DFT results

With PBEsol, we obtain for Z-phase TaCrN (space group P4/nmm, No. 129) a unit-cell volume (Z = 2) of 65.18 Å³.

Calculations on LiCuO2 (space group Fd-3m) with HSE06 yield a unit-cell volume of 542.7 Å³, a number of atoms in the cell of 64 and a volume per atom of 8.480 Å³.